- MgPd5Si in P4/mmm: DFT (r2SCAN) magnetic moment per formula unit 0.00 μB
- Tb3Ni3Ga2 in Cmcm, #63: DFT-PBE (remark: 4f moments left out) magnetic moment per formula unit 0.00 μB